Calculated properties

[DFT (PBEsol)] strontium copper bismuth sulfide (SrCuBiS3) (P2_1/m, No. 11), (010)-oriented surface, 7.9 Å film: calculated band gap = 1.19 eV
[HSE06 hybrid DFT] Pu2Br4Cl (R-3m, No. 166): calculated band gap = 0.00 eV
[HSE06 hybrid DFT] ordered RbMg0.5Cd0.5Bi (P-4m2, No. 115): calculated band gap = 0.40 eV
[HSE12s] LaFCl2 (P6_3/mmc, No. 194): calculated band gap = 6.13 eV
[HSE06 hybrid DFT] Ba2YO3Br (P4/nmm, No. 129): calculated band gap = 4.96 eV
[HSE06 hybrid DFT] Ac2MoSbO8 (P-1, No. 2): calculated band gap = 2.65 eV
[HSE06 hybrid DFT] La7SbO12 (R-3, No. 148): calculated band gap = 3.43 eV
[HSE06 hybrid DFT] Ca8Mg5Fe2Si16O48 (C2, No. 5): calculated band gap = 3.96 eV
[HSE06 hybrid DFT] aluminium oxide hydroxide (AlO(OH)) (R3m, No. 160): calculated band gap = 7.81 eV
[r²SCAN+rVV10] C12H17N3O7 (P-1, No. 2): calculated band gap = 2.50 eV
[DFT (PBEsol)] In4BNP4 (R3m, No. 160), on the lattice of Ga4BNP4: calculated band gap = 0.00 eV
[HSE06 hybrid DFT] lanthanum indium telluride (La2InTe) (P4/mmm, No. 123): calculated band gap = 0.00 eV
[HSE12] Ag-Cu-Ni-In compound Ag2CuNiIn4 (P-6m2, No. 187), 2 + 2 superlattice: calculated band gap = 0.00 eV
[HSE06 hybrid DFT] Ni2InSb (P-6m2): calculated band gap = 0.00 eV
[HSE06 hybrid DFT] silver nickel selenide (AgNiSe3) (C2/m, No. 12): calculated band gap = 0.20 eV
[HSE06 hybrid DFT] C32H28CuN4O8 (P-1): calculated band gap = 2.10 eV